DFT results

formula	symmetry	theory	remark	enthalpy of mixing ΔH_mix from the Fm-3m end members ZrC and HfC [meV per atom]
ordered Hf0.5Zr0.5C	P4/mmm	rev-vdW-DF2	doubtful: it includes the strain energy of another functional's geometry	6.908